DFT results

Formula, Symmetry, Theory, Energy above hull [meV/atom], Cohesive energy [eV/atom], Density [g/cm³], Formation energy with spin-orbit coupling [eV/atom]
monoclinic Tl2US2F2, "C2/m, monoclinic", r2SCAN+rVV10, 110, 4.60, 7.41, -1.899